Q: What does SCAN give for a silver-on-tin substitution (Ag_Sn) in L12 Ni3Sn (sublattice concentration 1/8) (remark: doubtful: it includes the strain energy of another functional's geometry)?
A: The substitution energy is 2.1 eV.

Q: What does PBEsol give for an iron-on-palladium substitution (Fe_Pd) (site 1 of 2) in Pd3Au12In [P4/mmm, no. 123] (sublattice concentration 1/6)?
A: The substitution energy is 1.1 eV.

Q: What does SCAN+rVV10 give for Au substituting for In in wurtzite InAs [P63mc] (1 in 18) (remark: doubtful: it includes the strain energy of another functional's geometry)?
A: The substitution energy is 1.6 eV.

Task: estimate the LDA result for S substituting for Se (site 1 of 4) in KSb2Se4 [P-1] (1 in 16) (remark: doubtful: it includes the strain energy of another functional's geometry).
Answer: substitution energy -0.2 eV

Task: estimate the optPBE-vdW result for a titanium-on-lanthanum substitution (Ti_La) in Ba2LaRuO6 [R-3, no. 148] (sublattice concentration 1/4) (remark: not the ground state; doubtful: it includes the strain energy of another functional's geometry).
Answer: substitution energy 1.2 eV

Task: estimate the LDA result for a phosphorus-on-selenium substitution (P_Se) in ordered WS1.5Se0.5 [P3m1, no. 156] (sublattice concentration 1/4) (remark: doubtful: it includes the strain energy of another functional's geometry).
Answer: substitution energy 1.1 eV

Task: estimate the r2SCAN+D3(BJ) result for Sr substituting for Rb in Rb2K2CdP2 [R-3m] (1 in 8).
Answer: substitution energy -0.3 eV

Task: estimate the vdW-DF2 result for Co substituting for Ag in AgCu2PS4 [Pmn21] (1 in 4) (remark: doubtful: it includes the strain energy of another functional's geometry).
Answer: substitution energy 0.5 eV

Task: estimate the PBEsol result for Cr substituting for V (9-fold site) in V3Al [P4/mmm] (1 in 24).
Answer: substitution energy 0.3 eV

Task: estimate the r2SCAN result for substitutional sodium (Na_V) in body-centered cubic V (sublattice concentration 1/32).
Answer: substitution energy 4.1 eV

Q: What does r2SCAN give for a zinc-on-magnesium substitution (Zn_Mg) in Ba2MgRuO6 [Fm-3m, no. 225] (sublattice concentration 1/4) (remark: not the ground state)?
A: The substitution energy is 3.0 eV.

Task: estimate the N12 result for a lutetium-on-lanthanum substitution (Lu_La) in La3BiO6 [R-3, no. 148] (sublattice concentration 1/12) (remark: doubtful: it includes the strain energy of another functional's geometry).
Answer: substitution energy 0.2 eV

Q: What does PBEsol give for a bismuth-on-indium substitution (Bi_In) in rock-salt InTe (sublattice concentration 1/16) (remark: doubtful)?
A: The substitution energy is 0.4 eV.

Task: estimate the r2SCAN+SOC result for an antimony-on-tantalum substitution (Sb_Ta) (next to 6 N) in Ta2Nb4CN5 [Pmm2, no. 25] (sublattice concentration 1/8) (remark: doubtful: it includes the strain energy of another functional's geometry).
Answer: substitution energy 6.1 eV

Task: estimate the LDA result for an aluminum-on-germanium substitution (Al_Ge) (next to 1 Ge and 3 P) in Ge3AsP2 [C2/m, no. 12] (sublattice concentration 1/18) (remark: doubtful: it includes the strain energy of another functional's geometry).
Answer: substitution energy -0.5 eV

Q: What does r2SCAN+rVV10+SOC give for an iridium-on-platinum substitution (Ir_Pt) in Ca3Pt2In3 [P31m, no. 157] (sublattice concentration 1/6)?
A: The substitution energy is 1.3 eV.

Task: estimate the LDA result for a nickel-on-platinum substitution (Ni_Pt) in Pt6Ga8Ge [R-3, no. 148] (sublattice concentration 1/12) (remark: doubtful: it includes the strain energy of another functional's geometry).
Answer: substitution energy 0.5 eV